Computed values

Cr5Pb (space group Cmmm) by PBEsol (remark: doubtful; another spin order may be lower) → magnetic moment 2.07 μB/formula unit
matlockite-type strontium bromide fluoride (space group P4/nmm) by PBE → magnetic moment 0.00 μB/formula unit
lanthanum tetraboride (space group P4/mbm) by r²SCAN → magnetic moment 0.00 μB/formula unit
Ru4CoAl3 (space group P4/mmm) by PBEsol (remark: not the ground state) → magnetic moment 0.00 μB/formula unit
LaNiBi (space group F$\bar{4}$3m) by r2SCAN+rVV10 → magnetic moment 0.00 μB/formula unit
Ta$_2$Nb$_2$C$_3$ (space group C2/m) by r²SCAN → magnetic moment 0.00 μB/formula unit
Ru2Cu (space group P-6m2) by r²SCAN (remark: another spin order may be lower) → magnetic moment 0.51 μB/formula unit
CuGeSiP$_3$ (space group Cc) by r2SCAN+rVV10 → magnetic moment 0.00 μB/formula unit
Li$_3$Cu$_2$In$_5$O$_{10}$ (space group P2/m) by r²SCAN → magnetic moment 0.00 μB/formula unit
FePt$_4$Pd$_3$ (space group I4/mmm) by PBEsol → magnetic moment 5.20 μB/formula unit
Mn$_2$FeH$_5$ (space group P4/nmm) by r²SCAN → magnetic moment 0.00 μB/formula unit
Rb2HfO3 (space group Cmcm) by HSE06+D3 → magnetic moment 0.00 μB/formula unit
Sr$_2$K$_2$NiO$_2$Se$_2$ (space group I4/mmm) by HISS (remark: another spin order may be lower) → magnetic moment 2.00 μB/formula unit
Rb$_2$AgPdCl$_5$ (space group P4/mmm) by HSE06 → magnetic moment 0.00 μB/formula unit
Pr3Si2O8Cl (space group C2/c) by r²SCAN (remark: 4f moments left out) → magnetic moment 0.00 μB/formula unit
Fe$_2$Sc$_3$Ga$_3$S$_{12}$ (space group P6$_3$) by r²SCAN → magnetic moment 0.00 μB/formula unit
Ca$_3$CuAg (space group P2$_1$/m) by r2SCAN+rVV10 → magnetic moment 0.00 μB/formula unit
Zr$_8$ON$_2$ (space group C2/m) by r²SCAN → magnetic moment 0.00 μB/formula unit
KTaSeF$_4$ (space group Cmc2$_1$) by r2SCAN+rVV10 → magnetic moment 0.00 μB/formula unit
B2 titanium nickelide by PBEsol → magnetic moment 0.00 μB/formula unit
Rh2CuNi3 (space group Cmmm) by r2SCAN+rVV10 (remark: another spin order may be lower) → magnetic moment 4.16 μB/formula unit
Mg$_3$WN$_4$ (space group Pmn2$_1$) by PBEsol → magnetic moment 0.00 μB/formula unit
TaW$_2$N$_5$ (space group Pc) by r²SCAN → magnetic moment 0.00 μB/formula unit
Pt4Sn (space group Cmmm) by PBE → magnetic moment 0.00 μB/formula unit